Compound	Functional	Shortest nearest-neighbor distance across the interface [Å]	Interfacial dipole energy [eV]
film of NdTe (100) (Fm3̄m) on NaTmS₂ (101̄4) (R3̄m)	r2SCAN+rVV10	3.01	0.330